LDA run on Al₄ZnRh (I4₁/amd) finished: volume = 16.5 Å³ per atom
r²SCAN run on Ba3PdIn3Sn2 (P-62m) finished: volume = 31.3 Å³ per atom
r²SCAN+rVV10 run on AuCu₄PO₄ (P1̄) finished: volume = 11.7 Å³ per atom
r²SCAN run on Pt₈SrBaB₂ (P6/mmm) finished: volume = 17.1 Å³ per atom
r²SCAN run on Ga₃Mn₂ (P3̄m1) finished: volume = 16.0 Å³ per atom
r²SCAN run on AgAlS₂O₈ (C2/m) finished: volume = 12.1 Å³ per atom
r²SCAN run on NaNd(SeO4)2 (I-4m2) finished: volume = 14.1 Å³ per atom
HSE06 run on HgCaSrAs₂ (Cmc2₁) finished: volume = 26.7 Å³ per atom